DFT results

TiMnAl2 (space group P4/mmm) by r2SCAN meta-GGA → total magnetic moment 3.08 μB per formula unit
hexagonal In₂TiGe (space group P6₃/mmc, No. 194) by r2SCAN meta-GGA → net moment per formula unit 1.4 μB
tetragonal Sn₃Pt₂Mg (space group I-42d, No. 122) by GGA-PBEsol → magnetic moment 0.00 μB per formula unit
hexagonal GaZnMn₄C₂ (space group P-6m2, No. 187) by HSE06 hybrid DFT (remark: other calculations of this phase find no net moment) → total spin moment 10.45 μB/formula unit
cubic Co₄RuZr (space group F-43m, No. 216) by SOGGA11 (remark: another spin order may be lower) → total magnetic moment per formula unit 6.30 μB
Ta2Mo2Se5Te3 (space group P3m1) by mTASK (remark: another spin order may be lower) → net magnetic moment 1.90 μB per formula unit
triclinic SnCoCl₂F₄ (space group P-1, No. 2) by r2SCAN meta-GGA (remark: doubtful: it relaxed to a cell whose proportions differ from the given one's by over 8%; another spin order may be lower) → net moment 3.00 μB/formula unit
orthorhombic Rh₃B (space group Cmcm, No. 63) by r2SCAN meta-GGA → total magnetic moment per formula unit 1.26 μB
tetragonal K₃Sr₅Ge₄Ta₄O₂₄ (space group P4/mmm, No. 123) by r2SCAN meta-GGA → magnetic moment 0.00 μB/formula unit
monoclinic PdYCa (space group C2/m, No. 12) by r2SCAN meta-GGA → magnetic moment 0.11 μB/formula unit
RbUO3 (space group Pm-3m) by HSE06 hybrid DFT (remark: other calculations of this phase find no net moment) → net moment per formula unit 1.0 μB
CaTi2O4-type Fe₃O₄ by r2SCAN meta-GGA (remark: not the ground state) → magnetic moment 14.00 μB per formula unit
Ru3Si (space group Fm-3m) by GGA-PBEsol → magnetic moment per formula unit 1.53 μB
cubic AlCo₇ (space group Fm-3m, No. 225) by TM → magnetic moment 10.47 μB per formula unit
trigonal Mn₂ZnTe₃ (space group P-3m1, No. 164) by HSEsol → total magnetic moment 0.00 μB per formula unit
orthorhombic GaCu₃O₃ (space group Immm, No. 71) by r2SCAN meta-GGA → magnetic moment per formula unit 0.00 μB